* As1 In2 P1 (Ama2, #40): GFN1-xTB (tight binding) unit cell volume 871.8 Å³, number of formula units Z 8
* TiIr2Al intermetallic (Fm-3m, #225): PET-OMat-S (machine-learned potential) unit cell volume (16 atoms) 232.7 Å³
* BaCdIn3 intermetallic (I-4m2, #119): r2SCAN meta-GGA unit cell volume (10 atoms) 294.3 Å³, volume per atom 29.43 Å³
* CaZrP2 (P-3m1): r2SCAN meta-GGA unit cell volume 87.76 Å³, number of atoms in the cell 4
* C2 Ge1 Si3 (P6_3mc, #186): PET-OMat-S (machine-learned potential) unit cell volume 157.9 Å³, number of formula units Z 2
* MnCoNiZn intermetallic (F-43m, #216): HSE06 hybrid DFT (remark: doubtful) unit cell volume 205.5 Å³, number of atoms in the cell 16
* palladium (Pd) (Fm-3m, #225): DFT (PBE) unit cell volume (4 atoms) 61.19 Å³
* strontium silver oxide (SrAgO2) (P4/mmm, #123): DFT-LDA unit cell volume (Z = 1) 55.85 Å³